With r2SCAN+rVV10, we obtain for C₃H₉N₃O₃ (space group P1̄, No. 2) a conduction-band effective mass of 5.70 m_e. With r²SCAN, we obtain for TmNiB4 (space group Pbam) a Tm 5d partial density of states at the Fermi level per eV per Tm atom of 0.31, a Ni 3d partial density of states at the Fermi level per eV per Ni atom of 0.68 and a B 2p partial density of states at the Fermi level per eV per B atom of 0.16. Calculations on Sr₁₈NiTi₆Si₂O₃₆ (space group Fmmm, No. 69) with HSE06 yield a computed energy gap of 1.95 eV. Calculations on orthorhombic gadolinium(III) fluoride with HSE06 yield a high-frequency relative permittivity of 2.57, a n of 1.60, a Δn of 0.036, a reflectivity below the band gap of 0.054 and an αel of 4.12 Å³ per formula unit. Experimentally, it has a refractive index of 1.601 (at 589 nm, greatest principal value). With r²SCAN, we obtain for V₂RuRh₉ (space group P4/mmm, No. 123) a V 3d partial density of states at the Fermi level per eV per V atom of 0.80, a Ru 4d partial density of states at the Fermi level per eV per Ru atom of 1.50 and a Rh 4d partial density of states at the Fermi level per eV per Rh atom of 0.63. Calculations on negative charge carriers (e⁻) in aluminum orthoniobate (space group P2/c, No. 13) with r2SCAN+SOC yield a S at carrier concentration 1e+18 cm⁻³ and T = 600 K of -751 uV/K, a S at carrier concentration 1e+19 cm⁻³ and T = 600 K of -553 uV/K, a S at carrier concentration 1e+20 cm⁻³ and T = 600 K of -358 uV/K and a S at carrier concentration 1e+21 cm⁻³ and T = 600 K of -183 uV/K. With HSE06, we obtain for the Cu₂Nb₈O₂₁ (110) surface (space group C2/m, No. 12) (O-terminated, with O and CuNb beneath, from the bulk band edges) an E_vac − E_CBM of 4.39 eV. Calculations on Ta5W4Mo (space group P4/mmm) (+3% uniaxial strain along [110]) with TASK yield a density of states within about 0.2 eV of the Fermi energy of 0.630 states/eV per atom. With r2SCAN+rVV10, we obtain for Cs₂GeI₄ (space group I4/mmm, No. 139) a density of states effective mass for electrons of 0.92 m_e, a Nc at 300 K of 2.2e+19 per cm³, an energy separation between the two lowest conduction bands of 0.00 eV, a hole effective mass mp* of 0.14 m_e, a mh* (DOS) of 0.52 m_e and an effective density of states in the valence band at 300 K of 9.3e+18 per cm³. With r²SCAN, we obtain for YRuF6 (space group R-3) a bulk modulus of 12 GPa. With r2SCAN with HSE06 band edges, we obtain for a Mg monovacancy in magnesium diselenite (space group Pbcn, No. 60) an E(1-/2-) - E_VBM of 1.24 eV and an E_CBM - E(1-/2-) of 3.16 eV. Calculations on MnRuNiAl (space group F4̄3m, No. 216) (uniaxial strain ∥ [001]: +1.5%) with SCAN+rVV10 yield a magnetic moment of 1.01 μB/atom. With r²SCAN, we obtain for LaYV₂O₈ (space group I4̄m2, No. 119) (temperature: 300 K) an ω at 50% κph accumulation (100 nm grains) of 71 1/cm and an ω at 90% κph accumulation (100 nm grains) of 190 1/cm. With r2SCAN+rVV10, we obtain for C₆H₉BrN₂O₆P₂ (space group P1̄, No. 2) a C44 of 23.7 GPa, a C55 of 5.0 GPa, a C66 of 7.8 GPa, a C14 of 1.7 GPa, a C15 of 1.1 GPa and a C16 of -3.8 GPa. Calculations on hexagonal MnAs(101̄0) covered by cubic Au(111) with r2SCAN+rVV10 yield a work of separation of 1.51 J/m², a shortest nearest-neighbor distance across the interface of 2.49 Å and a contact potential difference (CPD) of 0.393 eV. Calculations on a La atom occupying a Sr lattice site in Sr₆SnO₈ (space group Fm3̄m, No. 225) (at the defect's most favorable μ limit) with r2SCAN with HSE06 band edges (remark: further charges may be stable) yield an E_form (EF at midgap) of -0.69 eV.